Calculated properties

[r2SCAN+rVV10] P6222 CrSi2(10-10) on a Fm-3m HfO2(110) substrate: minimum interfacial distance = 1.75 Å
[r2SCAN+rVV10] Fm-3m Au(110) on a P-3m1 CaMg2Bi2(0001) substrate: minimum interfacial distance = 2.67 Å, interface dipole barrier = 1.49 eV
[r2SCAN+rVV10] Cmcm Fe3Al2Si4(001) on Pmc21 AlGaN2(010) [wurtzite (10-10)]: minimum interfacial distance = 1.88 Å, interface dipole barrier = -0.54 eV
[r2SCAN+rVV10] I4/mmm HfH2(101) on an I41/amd HfSiO4(100) substrate: minimum interfacial distance = 2.12 Å, interface dipole barrier = -0.167 eV
[r2SCAN+rVV10] Fm-3m Pt(100) on a R-3 Zn2SiO4(21-31) substrate: minimum interfacial distance = 2.03 Å, interface dipole barrier = 0.456 eV
[r2SCAN+rVV10] Fd-3m LaRu2(110) on a Fdd2 Au2O3(010) substrate: minimum interfacial distance = 1.97 Å, interface dipole barrier = -3.29 eV
[r2SCAN+rVV10] P63/mmc PdTe(10-11) on a Pnnm In4Te3(100) substrate: minimum interfacial distance = 2.59 Å, interface dipole barrier = 0.68 eV
[r2SCAN+rVV10] Fm-3m LaS(100) on a F-43m ZnS(100) substrate, coincidence cell 2: minimum interfacial distance = 2.30 Å, interface dipole barrier = -1.64 eV
[r2SCAN+rVV10] Pnma HfSi(001) on a Pnma Ca3AsN(110) substrate: minimum interfacial distance = 2.02 Å, interface dipole barrier = 1.65 eV
[r2SCAN+rVV10] Fm-3m Ag(100) on a Fm-3m BaO(100) substrate, coincidence cell 2: minimum interfacial distance = 2.68 Å, interface dipole barrier = 2.30 eV
[r2SCAN+rVV10] Pm-3m RuAl(100) on Fm-3m PbPo(100): minimum interfacial distance = 2.66 Å, interface dipole barrier = 0.37 eV
[r2SCAN+rVV10] Fm-3m Cu(111) on Fm-3m Tl2PtCl6(111): minimum interfacial distance = 2.31 Å, interface dipole barrier = -0.79 eV
[r2SCAN+rVV10] P4/mcc NbTe4(100) on a Fd-3m C(111) substrate: minimum interfacial distance = 2.20 Å
[r2SCAN+rVV10] Pnma HfSi(001) on a Cmce BaB2Se6(001) substrate: minimum interfacial distance = 2.29 Å, interface dipole barrier = -0.76 eV
[r2SCAN+rVV10] P-6m2 NbN(10-10) on Fm-3m AgBr(100): minimum interfacial distance = 3.34 Å, interface dipole barrier = 0.183 eV
[r2SCAN+rVV10] Pm-3n Nb3Ge(100) on a Cmcm InPO4(011) substrate: minimum interfacial distance = 2.12 Å, interface dipole barrier = -2.17 eV